Q: What does r²SCAN with HSE06 band edges give for a lithium-on-germanium antisite in SrLi₂GeS₄ [I4̄2m, tetragonal] (growth conditions most conducive to defect formation)?
A: The formation energy in the -3 charge state with the Fermi level at the valence band maximum is 8.15 eV.

Task: estimate the r²SCAN+rVV10 with HSE06 band edges result for In on Cd's site in MgCd3Se4 [P-43m] (in the growth that favours it most).
Answer: formation energy in the +1 charge state with the Fermi level at the valence band maximum -1.40 eV and formation energy in the 0 charge state with the Fermi level at the valence band maximum 0.61 eV

Task: estimate the r²SCAN with HSE06 band edges result for chlorine substituting for oxygen in CaIn₂O₄ (calcium indate) [Fd3̄m, cubic] (growth conditions most conducive to defect formation).
Answer: formation energy in the +1 charge state with the Fermi level at the valence band maximum -1.69 eV and formation energy in the 0 charge state with the Fermi level at the valence band maximum 1.82 eV

Q: What does r²SCAN with HSE06 band edges give for magnesium substituting for gallium in GaSc₃O₆ [R3̄, rhombohedral] (3b site (0, 0, 0.5), under growth conditions most favorable to the defect) (remark: further charges may be stable)?
A: The formation energy in the +1 charge state with the Fermi level at the valence band maximum is 2.21 eV, the formation energy in the 0 charge state with the Fermi level at the valence band maximum is 2.18 eV and the formation energy in the -1 charge state with the Fermi level at the valence band maximum is 3.01 eV.

Task: estimate the r²SCAN with HSE06 band edges result for lanthanum substituting for strontium in AlSr₂BaO₄F [I4/mcm, tetragonal] (growth conditions most conducive to defect formation) (remark: further charges may be stable).
Answer: formation energy in the +1 charge state with the Fermi level at the valence band maximum -3.58 eV and formation energy in the -1 charge state with the Fermi level at the valence band maximum 7.67 eV

Task: estimate the r²SCAN with HSE06 band edges result for sulfur substituting for nitrogen in gamma-germanium(IV) nitride [Fd3̄m, cubic] (chemical potential limit: equilibrium with host decomposition phases) (remark: further charges may be stable).
Answer: formation energy in the 0 charge state with the Fermi level at the valence band maximum 4.05 eV and formation energy in the -1 charge state with the Fermi level at the valence band maximum 6.96 eV

Q: What does r²SCAN+rVV10 with HSE06 band edges give for nitrogen substituting for selenium in 3R-molybdenum sulfide selenide [R3m, rhombohedral] (growth conditions most conducive to defect formation)?
A: The formation energy in the 0 charge state with the Fermi level at the valence band maximum is 1.48 eV and the formation energy in the -1 charge state with the Fermi level at the valence band maximum is 1.55 eV.

Q: What does r²SCAN with HSE06 band edges give for O vacancy in Sr2GaNbO6 [I4/m] (site 4e at 0 0 0.25, in the growth that favours it most) (remark: further charges may be stable)?
A: The formation energy in the +2 charge state with the Fermi level at the valence band maximum is -4.92 eV, the formation energy in the +1 charge state with the Fermi level at the valence band maximum is -1.39 eV, the formation energy in the 0 charge state with the Fermi level at the valence band maximum is 2.06 eV, the formation energy in the -1 charge state with the Fermi level at the valence band maximum is 6.22 eV, the formation energy in the -2 charge state with the Fermi level at the valence band maximum is 10.70 eV and the formation energy in the -3 charge state with the Fermi level at the valence band maximum is 15.76 eV.

Task: estimate the r²SCAN with HSE06 band edges result for nitrogen substituting for oxygen in Li₈PbO₆ (octalithium plumbate) [R3̄, rhombohedral] (growth conditions most conducive to defect formation) (remark: further charges may be stable).
Answer: formation energy in the +3 charge state with the Fermi level at the valence band maximum 1.86 eV, formation energy in the +1 charge state with the Fermi level at the valence band maximum 3.49 eV, formation energy in the 0 charge state with the Fermi level at the valence band maximum 4.81 eV and formation energy in the -1 charge state with the Fermi level at the valence band maximum 7.31 eV

Task: estimate the r²SCAN with HSE06 band edges result for fluorine substituting for sulfur in GaInAg₂S₄ [I4̄, tetragonal] (growth conditions most conducive to defect formation).
Answer: formation energy in the +1 charge state with the Fermi level at the valence band maximum 0.04 eV and formation energy in the -1 charge state with the Fermi level at the valence band maximum 2.96 eV

Task: estimate the r²SCAN+rVV10 with HSE06 band edges result for magnesium substituting for scandium in ScSbTe₃ [Pnma, orthorhombic] (growth conditions most conducive to defect formation).
Answer: formation energy in the +1 charge state with the Fermi level at the valence band maximum 0.98 eV, formation energy in the 0 charge state with the Fermi level at the valence band maximum 0.78 eV and formation energy in the -1 charge state with the Fermi level at the valence band maximum 0.79 eV

Task: estimate the r²SCAN with HSE06 band edges result for a magnesium-on-scandium antisite in GaScMgO₄ [Imma, orthorhombic] (growth conditions most conducive to defect formation) (remark: further charges may be stable).
Answer: formation energy in the -1 charge state with the Fermi level at the valence band maximum 2.36 eV

Task: estimate the r²SCAN+rVV10 with HSE06 band edges result for lithium substituting for magnesium in ZnMgLa₂Te₅ [Cmc2₁, orthorhombic] (growth conditions most conducive to defect formation).
Answer: formation energy in the 0 charge state with the Fermi level at the valence band maximum 0.74 eV and formation energy in the -1 charge state with the Fermi level at the valence band maximum 0.76 eV

Task: estimate the r²SCAN with HSE06 band edges result for a scandium-on-copper antisite in HfScCuS₄ [Imma, orthorhombic] (growth conditions most conducive to defect formation) (remark: further charges may be stable).
Answer: formation energy in the +2 charge state with the Fermi level at the valence band maximum -1.37 eV, formation energy in the +1 charge state with the Fermi level at the valence band maximum -0.49 eV and formation energy in the 0 charge state with the Fermi level at the valence band maximum 0.40 eV

Q: What does r²SCAN with HSE06 band edges give for thulium substituting for yttrium in Zr₃Y₄O₁₂ [P1̄, triclinic] (Wyckoff 2i, x = 0.3, y = 0.13, z = 0.61, growth conditions giving the defect its lowest formation energy)?
A: The formation energy in the 0 charge state with the Fermi level at the valence band maximum is 0.11 eV.

Task: estimate the r²SCAN with HSE06 band edges result for lithium substituting for zinc in PdZnSr₂O₅ [Cmc2₁, orthorhombic] (chemical potential limit: equilibrium with host decomposition phases) (remark: further charges may be stable).
Answer: formation energy in the +1 charge state with the Fermi level at the valence band maximum 0.75 eV and formation energy in the -1 charge state with the Fermi level at the valence band maximum 2.07 eV

Task: estimate the r²SCAN+rVV10 with HSE06 band edges result for copper in an interstitial position in antifluorite potassium telluride (growth conditions most conducive to defect formation).
Answer: formation energy in the +3 charge state with the Fermi level at the valence band maximum 1.12 eV, formation energy in the +2 charge state with the Fermi level at the valence band maximum 0.29 eV, formation energy in the +1 charge state with the Fermi level at the valence band maximum 0.27 eV and formation energy in the -1 charge state with the Fermi level at the valence band maximum 4.64 eV

Q: What does r²SCAN+rVV10 with HSE06 band edges give for Li on Ca's site in CaAcAgTe3 [P21/m] (in the growth that favours it most)?
A: The formation energy in the 0 charge state with the Fermi level at the valence band maximum is 0.99 eV and the formation energy in the -1 charge state with the Fermi level at the valence band maximum is 1.03 eV.

Task: estimate the r²SCAN+rVV10 with HSE06 band edges result for an arsenic-site vacancy in In₂Ca₃As₄ [Pnnm, orthorhombic] (4g site at (0.26, 0.57, 0), under growth conditions most favorable to the defect).
Answer: formation energy in the +1 charge state with the Fermi level at the valence band maximum 1.04 eV, formation energy in the 0 charge state with the Fermi level at the valence band maximum 1.41 eV and formation energy in the -1 charge state with the Fermi level at the valence band maximum 1.96 eV

Q: What does r²SCAN with HSE06 band edges give for Al on In's site in Cu2InAlS4 [I-42m] (in the growth that favours it most)?
A: The formation energy in the 0 charge state with the Fermi level at the valence band maximum is 0.15 eV.

Q: What does r²SCAN with HSE06 band edges give for fluorine substituting for oxygen in tetragonal barium tungstate (growth conditions most conducive to defect formation)?
A: The formation energy in the +1 charge state with the Fermi level at the valence band maximum is -2.54 eV, the formation energy in the 0 charge state with the Fermi level at the valence band maximum is 1.73 eV and the formation energy in the -1 charge state with the Fermi level at the valence band maximum is 6.69 eV.

Q: What does r²SCAN with HSE06 band edges give for promethium substituting for yttrium in Sc₅YN₆ [C2/m, monoclinic] (growth conditions most conducive to defect formation)?
A: The formation energy in the 0 charge state with the Fermi level at the valence band maximum is 0.69 eV.

Q: What does r²SCAN+rVV10 with HSE06 band edges give for a tin-site vacancy in SnAg₂Te₂Se [Cmc2₁, orthorhombic] (growth conditions most conducive to defect formation)?
A: The formation energy in the 0 charge state with the Fermi level at the valence band maximum is 0.96 eV, the formation energy in the -1 charge state with the Fermi level at the valence band maximum is 1.35 eV and the formation energy in the -2 charge state with the Fermi level at the valence band maximum is 2.12 eV.

Q: What does r²SCAN+rVV10 with HSE06 band edges give for an antimony-on-indium antisite in ordered In₀.₂Al₀.₈Sb [Imm2, orthorhombic] (growth conditions most conducive to defect formation)?
A: The formation energy in the +2 charge state with the Fermi level at the valence band maximum is 0.47 eV, the formation energy in the +1 charge state with the Fermi level at the valence band maximum is 0.74 eV, the formation energy in the 0 charge state with the Fermi level at the valence band maximum is 1.42 eV, the formation energy in the -1 charge state with the Fermi level at the valence band maximum is 2.86 eV, the formation energy in the -2 charge state with the Fermi level at the valence band maximum is 4.33 eV and the formation energy in the -3 charge state with the Fermi level at the valence band maximum is 6.35 eV.

Q: What does r²SCAN with HSE06 band edges give for phosphorus substituting for silicon in moskvinite YNa₂KSi₆O₁₅ (8h site at (0, 0.15, 0.72), under the most favorable growth conditions for the defect)?
A: The formation energy in the +1 charge state with the Fermi level at the valence band maximum is -2.92 eV and the formation energy in the -1 charge state with the Fermi level at the valence band maximum is 7.61 eV.

Q: What does r²SCAN+rVV10 with HSE06 band edges give for an oxygen-site vacancy in alpha-platinum(IV) oxide [P6₃mc, hexagonal] (2a position, fractional coordinates 0, 0, 0.11, equilibrated with the crystal's decomposition phases)?
A: The formation energy in the 0 charge state with the Fermi level at the valence band maximum is 1.79 eV, the formation energy in the -1 charge state with the Fermi level at the valence band maximum is 4.08 eV and the formation energy in the -2 charge state with the Fermi level at the valence band maximum is 6.98 eV.

Task: estimate the r²SCAN with HSE06 band edges result for potassium substituting for barium in BiLaBa₂O₆ [C2/m, monoclinic] (growth conditions most conducive to defect formation) (remark: further charges may be stable).
Answer: formation energy in the -1 charge state with the Fermi level at the valence band maximum 2.25 eV

Q: What does r²SCAN with HSE06 band edges give for H vacancy in Ba2NH [R-3m] (in the growth that favours it most)?
A: The formation energy in the +1 charge state with the Fermi level at the valence band maximum is -1.19 eV and the formation energy in the 0 charge state with the Fermi level at the valence band maximum is 0.79 eV.

Q: What does r²SCAN+rVV10 with HSE06 band edges give for a hydrogen-site vacancy in C₇H₁₀Al₃FNO₁₂P₃ [P1̄, triclinic] (2i site, fractional coordinates 0.07, 0.42, 0.41, in equilibrium with the competing phases the host would decompose into)?
A: The formation energy in the 0 charge state with the Fermi level at the valence band maximum is 2.45 eV and the formation energy in the -1 charge state with the Fermi level at the valence band maximum is 6.73 eV.

Task: estimate the r²SCAN+rVV10 with HSE06 band edges result for Si on P's site in GeP2 [Pbam] (site 4h at 0.11 0.61 0.5, in the growth that favours it most).
Answer: formation energy in the +1 charge state with the Fermi level at the valence band maximum 1.67 eV, formation energy in the 0 charge state with the Fermi level at the valence band maximum 1.36 eV and formation energy in the -1 charge state with the Fermi level at the valence band maximum 2.14 eV

Q: What does r²SCAN with HSE06 band edges give for antimony substituting for tellurium in Zn₃Ca₃Te₂O₁₂ [Ia3̄d, cubic] (growth conditions most conducive to defect formation) (remark: further charges may be stable)?
A: The formation energy in the +1 charge state with the Fermi level at the valence band maximum is 1.67 eV, the formation energy in the 0 charge state with the Fermi level at the valence band maximum is 1.43 eV and the formation energy in the -1 charge state with the Fermi level at the valence band maximum is 2.62 eV.

Q: What does r²SCAN with HSE06 band edges give for Mg vacancy in BaMgO2 [P4/nmm] (in the growth that favours it most)?
A: The formation energy in the +1 charge state with the Fermi level at the valence band maximum is 2.72 eV, the formation energy in the -1 charge state with the Fermi level at the valence band maximum is 3.67 eV and the formation energy in the -2 charge state with the Fermi level at the valence band maximum is 5.26 eV.